First-principles data

According to r2SCAN, Ti6CoAs2 in P-62m has a states at the Fermi level per eV per atom of its element (Ti 3d) of 0.69, a states at the Fermi level per eV per atom of its element (Co 3d) of 0.54, a states at the Fermi level per eV per atom of its element (As 4s) of 0.004 and a states at the Fermi level per eV per atom of its element (As 4p) of 0.034. At the r2SCAN level, GaIn2BaGe in Imm2, orthorhombic shows a states at the Fermi level per eV per atom of its element (Ba 5d) of 0.20, a states at the Fermi level per eV per atom of its element (In 5s) of 0.049, a states at the Fermi level per eV per atom of its element (In 5p) of 0.15, a states at the Fermi level per eV per atom of its element (Ga 4s) of 0.079, a states at the Fermi level per eV per atom of its element (Ga 4p) of 0.22 and a states at the Fermi level per eV per atom of its element (Ge 4s) of 0.036. At the r2SCAN+rVV10 level, Bi4AlBa4 in P42/nmc, tetragonal shows a states at the Fermi level per eV per atom of its element (Ba 5d) of 0.23, a states at the Fermi level per eV per atom of its element (Al 3p) of 0.011, a states at the Fermi level per eV per atom of its element (Bi 6s) of 0.005 and a states at the Fermi level per eV per atom of its element (Bi 6p) of 1.06. At the r2SCAN level, Al5Ni3La2 in Cmc21, orthorhombic shows a states at the Fermi level per eV per atom of its element (La 5d) of 0.77, a states at the Fermi level per eV per atom of its element (La 4f) of 0.11, a states at the Fermi level per eV per atom of its element (Ni 3d) of 0.47 and a states at the Fermi level per eV per atom of its element (Al 3p) of 0.51.